DFT results

[r²SCAN] Ti3Ta3Sn2 [R32, no. 155]: resistivity–mean free path product along the worst axis = 12.8 ×10⁻¹⁶ Ω m², degree of spin polarization of the current = 18 %
[r²SCAN] (001) Rb2TcBr2I4 surface [C2/m, no. 12], film 6.3 angstroms in thickness: nearest-neighbor distance averaged over all atoms = 2.830 Å, film thickness (nucleus to nucleus) = 3.272 Å, shortest interatomic contact = 2.507 Å